Calculated properties

Crystal  Space group  Theory  Result
VCrFe14  Cmmm  DFT (r2SCAN)  energy above hull 30 meV/atom; cohesive energy 4.60 eV/atom; states at Fermi level 0.45 per eV per atom; unenhanced Sommerfeld coefficient 16.8 mJ/(mol K²); density 7.78 g/cm³
Sc₂Zr₂BiSb  I4mm  DFT (r2SCAN)  energy above hull 11 meV/atom; cohesive energy 4.75 eV/atom; states at Fermi level 1.06 per eV per atom; unenhanced Sommerfeld coefficient 14.94 mJ/(mol K²); density 7.05 g/cm³; formation energy with spin-orbit coupling -0.687 eV/atom
Mg2PdAu2  C2/m  DFT (r2SCAN)  energy above hull 54 meV/atom; cohesive energy 3.42 eV/atom; states at Fermi level 0.24 per eV per atom; unenhanced Sommerfeld coefficient 2.85 mJ/(mol K²); density 10.9 g/cm³; formation energy with spin-orbit coupling -0.558 eV/atom
ZrAgAl  Pnma  DFT (r2SCAN)  energy above hull 61 meV/atom; cohesive energy 4.36 eV/atom; states at Fermi level 0.34 per eV per atom; unenhanced Sommerfeld coefficient 2.43 mJ/(mol K²); density 6.74 g/cm³
Ti₃Zn₂Ga₂  Cmmm  DFT (r2SCAN)  energy above hull 35 meV/atom; cohesive energy 3.63 eV/atom; states at Fermi level 0.51 per eV per atom; unenhanced Sommerfeld coefficient 8.40 mJ/(mol K²); density 6.45 g/cm³
MgNb3S6  P6322  DFT (r2SCAN)  energy above hull 0.0 meV/atom; cohesive energy 5.29 eV/atom; states at Fermi level 0.34 per eV per atom; unenhanced Sommerfeld coefficient 8.1 mJ/(mol K²); density 4.35 g/cm³
Cu₂P₃O₉  Cmcm  DFT (r2SCAN)  energy above hull 60 meV/atom; cohesive energy 4.95 eV/atom; states at Fermi level 0.32 per eV per atom; unenhanced Sommerfeld coefficient 10.5 mJ/(mol K²); density 3.50 g/cm³
Ti₂AgIn₄  I4/mmm  DFT (r2SCAN)  energy above hull 89 meV/atom; cohesive energy 3.25 eV/atom; states at Fermi level 0.37 per eV per atom; unenhanced Sommerfeld coefficient 6.02 mJ/(mol K²); density 7.22 g/cm³